Simulation summary

DFT (r2SCAN) run on TiPt7Si2 (space group I4/mmm) finished: absorptive part ε_2 of the interband dielectric function averaged from 800 to 2500 nm = 29
DFT (r2SCAN) run on SrRu2GeN (space group Cmcm) finished: absorptive part ε_2 of the interband dielectric function averaged from 800 to 2500 nm = 28
DFT (r2SCAN) run on Ir3Zn2Si (space group Cmmm) finished: absorptive part ε_2 of the interband dielectric function averaged from 800 to 2500 nm = 16
DFT (r2SCAN) run on W2Ga5 (space group P4/mbm) finished: absorptive part ε_2 of the interband dielectric function averaged from 800 to 2500 nm = 41
DFT (r2SCAN) run on La2NiRh3As4 (space group P-4m2) finished: absorptive part ε_2 of the interband dielectric function averaged from 800 to 2500 nm = 31
DFT (r2SCAN) run on Zr2NiGe2 (space group C2/m) finished: absorptive part ε_2 of the interband dielectric function averaged from 800 to 2500 nm = 29
DFT (r2SCAN) run on Lu3Cu4Si4 (space group Immm) finished: absorptive part ε_2 of the interband dielectric function averaged from 800 to 2500 nm = 20
DFT (r2SCAN) run on BaPt2GeBi (space group P21/m) finished: absorptive part ε_2 of the interband dielectric function averaged from 800 to 2500 nm = 29
DFT (r2SCAN) run on Ti2TaZnC (space group P4/mmm) finished: absorptive part ε_2 of the interband dielectric function averaged from 800 to 2500 nm = 20
DFT (r2SCAN) run on Zr2RhPt (space group Amm2) finished: absorptive part ε_2 of the interband dielectric function averaged from 800 to 2500 nm = 37
DFT (r2SCAN) run on TiPdPtZn (space group I-4m2) finished: absorptive part ε_2 of the interband dielectric function averaged from 800 to 2500 nm = 37
DFT (r2SCAN) run on Hf8Al (space group I4/mmm) finished: absorptive part ε_2 of the interband dielectric function averaged from 800 to 2500 nm = 56
DFT (r2SCAN) run on Mg2TiPd8 (space group C2/m) finished: absorptive part ε_2 of the interband dielectric function averaged from 800 to 2500 nm = 46
DFT (r2SCAN) run on LaWMoSi2C (space group Pmmm) finished: absorptive part ε_2 of the interband dielectric function averaged from 800 to 2500 nm = 25
DFT (r2SCAN) run on Ca3TaNb2N6 (space group C2/m) finished: absorptive part ε_2 of the interband dielectric function averaged from 800 to 2500 nm = 2.7
DFT (r2SCAN) run on MgRhGa4 (space group Pmma) finished: absorptive part ε_2 of the interband dielectric function averaged from 800 to 2500 nm = 30